Simulation summary

At the DFT (PBEsol) level, MgPt$_5$P [P4/mmm] shows a unit-cell volume of 104.7 Å³ and a number of atoms in the cell of 7. At the DFT (r2SCAN) level, HfPt$_5$Al [P4/mmm] shows a conventional cell volume (Z = 1) of 112.9 Å³. According to r²SCAN+D4, rock-salt CrN [Fm-3m] has a cell volume V of 70.40 Å³ and a number of atoms in the cell of 8. At the r²SCAN+rVV10 level, Hg$_3$Te$_2$Br$_2$ [I2$_1$3] shows a unit cell volume of 877.8 Å³ and a number of formula units Z of 4. At the r²SCAN+rVV10 level, Fr$_2$InGaCl$_6$ [Fm-3m] shows a cell volume of 1232 Å³ and a number of formula units Z of 4. At the DFT-LDA level, Y$_6$CoBi$_2$ [P-62m] shows a cell volume V of 231.9 Å³, a number of atoms in the cell of 9 and a volume per atom of 25.77 Å³. According to PET-OMat-S (machine-learned potential), YTiF6 [Fm-3m] has a volume of the unit cell of 580.6 Å³, a number of formula units Z of 4 and a volume per atom of 18.14 Å³. At the PET-OMat-S (machine-learned potential) level, Al$_2$AsSb [P3m1] shows a volume of the conventional unit cell of 107.2 Å³, a number of formula units Z of 1 and a volume per atom of 26.79 Å³. According to rSCAN, Ti$_2$WC$_2$Si [P6$_3$mc] has a unit cell volume (12 atoms) of 142.0 Å³. At the DFT (PBEsol) level, LaGaO3 [Pm-3m] shows a conventional cell volume (5 atoms) of 57.85 Å³. According to LAK, TiSnO$_4$ [I-4m2] has a volume of the conventional unit cell (12 atoms) of 154.7 Å³. According to DFT (r2SCAN), Sc$_2$OsPd [P4/mmm] has a unit-cell volume (Z = 1) of 68.27 Å³. At the TM level, Pb4CdTe5 [I4/m] shows a cell volume V (Z = 2) of 649.0 Å³. At the DFT (r2SCAN) level, calcium pyroniobate [Pna2$_1$] shows a cell volume V (Z = 4) of 569.8 Å³. At the r²SCAN+rVV10 level, RbMg$_4$Sb$_3$ [P4/mmm] shows a unit-cell volume (Z = 1) of 245.8 Å³. At the DFT (r2SCAN) level, Hf$_3$Si$_2$ [P4/mbm] shows a unit-cell volume (10 atoms) of 179.4 Å³. At the DFT (PBEsol) level, HfZr$_7$C$_4$P [R3m] shows a unit cell volume (hexagonal axes, 39 atoms) of 654.4 Å³. At the HISS level, SiB [R3m] shows a conventional cell volume (hexagonal axes) of 119.4 Å³ and a number of atoms in the cell of 12. According to r²SCANh, Cd$_{15}$Be$_4$GaS$_{20}$ [P1] has a conventional cell volume (Z = 2) of 1799 Å³ and a volume per atom of 22.49 Å³. At the MS-B86bl level, Ti$_2$NbC$_2$Si [P-6m2] shows a volume of the conventional unit cell (Z = 2) of 148.1 Å³. According to PET-MAD-S 1.6 (machine-learned potential), Na$_4$SnSe$_4$ [P-42$_1$c] has a unit cell volume of 486.2 Å³ and a number of atoms in the cell of 18. At the DFT (r2SCAN) level, Sc$_{11}$Ti$_{13}$N$_{22}$ [C2/m] shows a volume of the unit cell of 988.1 Å³, a number of atoms in the cell of 92 and a volume per atom of 10.74 Å³. At the r²SCAN+rVV10 level, In$_4$AsTe$_3$ [I4/mmm] shows a conventional cell volume (Z = 2) of 444.5 Å³. According to r²SCAN+U, SrBiMn2O6 [P21/m] has a unit-cell volume (Z = 2) of 230.6 Å³ and a volume per atom of 11.53 Å³. At the DFT (PBEsol) level, CaZn5 [P6/mmm] shows a unit-cell volume of 100.6 Å³ and a number of atoms in the cell of 6. At the DFT (PBEsol) level, MgCd3SeSTe2 [Cm, monoclinic] shows a volume of the unit cell of 472.9 Å³ and a number of formula units Z of 2. According to DFT (PBE), Ag2In [P63/mmc] has a unit cell volume of 118.6 Å³ and a number of atoms in the cell of 6. According to DFT (r2SCAN), Y$_2$CSe [P6$_3$/mmc] has a unit cell volume of 162.7 Å³ and a number of formula units Z of 2. According to r²SCAN+D3(BJ), diphosphorus trisulfide [Pnma] has a conventional cell volume (20 atoms) of 408.4 Å³ and a volume per atom of 20.42 Å³. According to PET-OMat-S (machine-learned potential), titanium digermanide [I4/mmm] has a cell volume V of 98.66 Å³, a number of formula units Z of 2 and a volume per atom of 16.44 Å³. According to DFT (r2SCAN), LaLu3IrAu3 [Pm] has a volume of the unit cell of 184.3 Å³ and a number of formula units Z of 1. According to SCAN, TaCoPtAl [F-43m] has a unit cell volume of 231.0 Å³ and a number of formula units Z of 4.